## Li$_2$La$_8$Si$_6$O$_{26}$ (P$\bar{3}$)
r2SCAN meta-GGA results
net magnetic moment: 0.00 μB per formula unit

## Cu$_4$Ag$_2$Ni (R3m)
DFT (PBEsol) results
net magnetic moment: 0.00 μB per formula unit

## Ca$_2$InO$_4$H$_3$ (P$\bar{3}$m1)
r2SCAN meta-GGA results
total magnetic moment per formula unit: 0.00 μB

## Ni$_9$Pt$_2$Pd (Cmmm)
DFT-LDA results
remark: another spin order may be lower
net moment: 6.72 μB/formula unit

## ZrNa$_2$S$_3$ (C2/m)
r2SCAN+rVV10 results
total magnetic moment per formula unit: 0.00 μB

## SnAlLa$_2$ (Amm2)
r2SCAN meta-GGA results
magnetic moment: 1.03 μB per formula unit

## Sc2InZrN2 (P63/mmc)
r2SCAN meta-GGA results
net moment per formula unit: 0.00 μB

## Ni$_5$Mn$_2$Cr (I4/mmm)
PBEsol+SOC results
remark: doubtful; another spin order may be lower
magnetic moment: 5.11 μB/formula unit

## GaInTe (Imma)
HSE06 hybrid DFT results
magnetic moment: 0.00 μB/formula unit

## PtCo (P$\bar{1}$)
WC results
remark: another spin order may be lower
total magnetic moment per formula unit: 2.21 μB

## TiMgLi$_2$O$_4$ (C2/m)
r2SCAN+U results
magnetic moment: 0.00 μB/formula unit

## Co$_4$Sc$_5$Ge (P4/mmm)
DFT (PBEsol) results
remark: another spin order may be lower
net magnetic moment: 1.33 μB/formula unit

## IrYLaO$_5$ (P2$_1$)
r2SCAN meta-GGA results
remark: the magnetic order is undecided
total magnetic moment per formula unit: 1.00 μ_B

## CNBr (Pmmn)
r2SCAN+D4 results
net magnetic moment: 0.00 μB/formula unit

## NpAsSe (P4/nmm)
DFT-LDA results
remark: another spin order may be lower
net magnetic moment: 3.57 μB per formula unit

## Ga$_5$Y$_4$Ba (Cmcm)
r2SCAN+rVV10 results
remark: the magnetic order is undecided
magnetic moment: 0.68 μB/formula unit

## MnNi$_7$S$_{16}$ (R$\bar{3}$)
r2SCAN meta-GGA results
remark: the magnetic order is undecided
magnetic moment per formula unit: 0.99 μB

## Co13Pt3 (Amm2)
r2SCAN meta-GGA results
net moment per formula unit: 25.09 μB

## CuIrCa (Imma)
r2SCAN meta-GGA results
total magnetic moment: 0.31 μB/formula unit

## NaSbP$_2$O$_8$ (C2/m)
r2SCAN meta-GGA results
net moment: 0.00 μB/formula unit

## Ni10SiGe (P-1)
HSE06 hybrid DFT results
remark: another spin order may be lower
net magnetic moment: 6.53 μB per formula unit

## Hg$_3$Nd$_4$ (R$\bar{3}$)
r2SCAN meta-GGA results
remark: 4f moments left out
net magnetic moment: 1.92 μB/formula unit

## Lu$_4$Ge$_2$O (I4/mmm)
r2SCAN meta-GGA results
remark: the magnetic order is undecided
total spin moment per formula unit: 1.37 μB

## ZrGa2-type Al$_2$Ti
r2SCAN meta-GGA results
net magnetic moment: 0.00 μB per formula unit

## Tl$_3$RbIBr$_3$ (Pm$\bar{3}$m)
r2SCAN+rVV10 results
total magnetic moment: 0.00 μB/formula unit

## GdIBr (P$\bar{3}$m1)
r2SCAN+rVV10 results
magnetic moment: 0.00 μB per formula unit

## CsSbF$_4$ (Pmmn)
r2SCAN+rVV10 results
magnetic moment: 0.00 μB/formula unit

## Nb$_5$Ge$_3$C (P6$_3$/mcm)
r2SCAN meta-GGA results
net magnetic moment: 0.00 μB per formula unit

## SnNi$_5$ (C2/m)
r2SCAN meta-GGA results
remark: the magnetic order is undecided
magnetic moment per formula unit: 1.7 μB

## NiAg (Pmma)
r2SCAN+SOC results
remark: another spin order may be lower
net magnetic moment: 0.51 μB per formula unit

## CoTiGe (P$\bar{6}$2m)
r2SCAN meta-GGA results
net moment: 0.39 μB/formula unit

## CsBaPuBr6 (P-31c)
r2SCAN+U results
magnetic moment per formula unit: 5.00 μB